{"compound": "Cs2SeSO5", "space_group": "#1", "method": "r²SCAN", "wavenumber of the lowest-lying optical phonon at the Brillouin zone centre (negative if imaginary) [cm-1]": 38.12}